| Compound | Symmetry | Method | r2SCAN superconducting critical temperature from the anisotropic Eliashberg equations [K] |
|---|---|---|---|
| Mg₃La₂Li | R3̄m, rhombohedral | anisotropic Eliashberg theory in r²SCAN | 2.2 |